MnCo2Ge [Fm-3m] by GGA-PBEsol → min. optical phonon freq. at Γ (imag. as negative) 223.6 1/cm
Ca4BiS2I [I4/mmm] by GGA-PBEsol → min. optical phonon freq. at Γ (imag. as negative) 18.68 1/cm
CdHgSTe [R3m] by Stillinger-Weber (force field) → min. optical phonon freq. at Γ (imag. as negative) 32.69 1/cm
GaAl2As3 [Imm2], under an applied pressure of 4 GPa by r²SCAN → min. optical phonon freq. at Γ (imag. as negative) 84.93 1/cm, average κL at 300 K 52.62 W/(m K), isotopically pure lattice thermal conductivity κ_pure at 300 K, averaged over x, y and z 53.31 W/(m K)
Ta2NbC2Si [I4mm] by HSE → min. optical phonon freq. at Γ (imag. as negative) 93.73 1/cm
InNbO4 [C2/m] by r²SCAN → min. optical phonon freq. at Γ (imag. as negative) 39.05 1/cm, one-third of the trace of the high-frequency dielectric tensor 3.948, static refractive index n(0) averaged over directions 1.987
WHfTiO6 [P312] by PET-OMat-S (machine-learned potential) → min. optical phonon freq. at Γ (imag. as negative) 60.35 1/cm
AuIn5S4Se4 [P-42m] by PET-OMat-S (machine-learned potential) → min. optical phonon freq. at Γ (imag. as negative) 11.74 1/cm